[r²SCAN] Y5NiRh4 [P4/mmm]: ε″ (interband, 0.5 eV) = 77, ε″ (interband, 0.75 eV) = 44, ε″ (interband, 1 eV) = 29, ε″ (interband, 1.25 eV) = 18, ε″ (interband, 1.5 eV) = 14, ε″ (interband, 2 eV) = 8.6
[r2SCAN+rVV10] InSb3 [Amm2, #38]: ε″ (interband, 0.5 eV) = 108, ε″ (interband, 0.75 eV) = 61, ε″ (interband, 1 eV) = 46, ε″ (interband, 1.25 eV) = 36, ε″ (interband, 1.5 eV) = 38, ε″ (interband, 2 eV) = 29
[r²SCAN] ordered Mg0.8Zn0.2Pd3 [P4/mmm, #123]: ε″ (interband, 3 eV) = 10, ε″ (interband, 5 eV) = 4.5
[r2SCAN+rVV10] YScSb2 [Pmmn, #59]: ε″ (interband, 3 eV) = 13, ε″ (interband, 5 eV) = 8.9
[r²SCAN] MoCr2C [Cmcm, #63]: ε″ (interband, 0.5 eV) = 115, ε″ (interband, 0.75 eV) = 86, ε″ (interband, 1 eV) = 66, ε″ (interband, 1.25 eV) = 44, ε″ (interband, 1.5 eV) = 37, ε″ (interband, 2 eV) = 34
[r2SCAN+rVV10] CsTl4Sb2 [Cmmm, #65]: ε″ (interband, 3 eV) = 12, ε″ (interband, 5 eV) = 4.3
[r²SCAN] YSc5As6 [C2/m, #12]: ε″ (interband, 3 eV) = 12, ε″ (interband, 5 eV) = 7.8
[r²SCAN] Ba3Nb2O5S2 [I4/mmm, #139]: ε″ (interband, 0.5 eV) = 0.61, ε″ (interband, 0.75 eV) = 3.2, ε″ (interband, 1 eV) = 17, ε″ (interband, 1.25 eV) = 6.7, ε″ (interband, 1.5 eV) = 0.24, ε″ (interband, 2 eV) = 0.21